First-principles data

V6NiP (space group #143) by HISS (remark: doubtful: it includes the strain energy of another functional's geometry) => energy relative to the Pm-3 ordering 10.00 meV atom⁻¹